According to r2SCAN+rVV10, Ti$_{2}$AlC(0001)/AlGa$_{3}$N$_{4}$(010) [wurtzite (11-20)] has a shortest nearest-neighbour distance across the interface of 1.94 Å and an interfacial dipole shift of 0.83 eV.
According to r²SCAN, SrS$_{2}$(101) surface (I4/mcm) (half a plane of Sr termination above S, from the bulk band edges) has a surface electron affinity of 1.93 eV.
At the r2SCAN shifted to the HSE06 gap+SOC level, ThH2Po (Pmmn, #59) shows an a-axis refractive index at 589 nm of 4.50, a refractive index at 589 nm for light polarized along b of 4.60 and an index of refraction along c at a wavelength of 589 nm of 5.13.
At the HSE level, Li$_{3}$Cl$_{2}$At (Imm2) shows an electron effective mass of 0.39 m_0.
According to HSE, a vacant O site in non-crystalline O$_{66.67}$Te$_{33.33}$ (site-averaged) (remark: this method failed its lab check; a learned potential made the glass) has a (2+/1+) charge transition level above the VBM of 2.47 eV, a (2+/1+) charge transition level below the CBM of 1.45 eV, a (1+/0) charge transition level above the VBM of 1.58 eV, a (1+/0) charge transition level below the CBM of 2.35 eV, a (0/1−) charge transition level above the VBM of 3.00 eV and a (0/1−) charge transition level below the CBM of 0.92 eV.
According to r2SCAN+rVV10, a random alloy of AlSb$_{1-x}$N$_{x}$ (x = 0.073) (F-43m) has a ΔH$_{f}$ of -0.23 eV per atom.
According to r²SCAN, AuGaTe(11-20) surface (P-3m1) (remark: perhaps lowered by a distortion) has a specific surface energy of 0.11 J m⁻².
At the GGA-PBEsol level, ordered Ge$_{0.75}$Sn$_{0.25}$ (R3m) shows a density of states within about 0.2 eV of the Fermi energy of 0.070 states/eV per atom.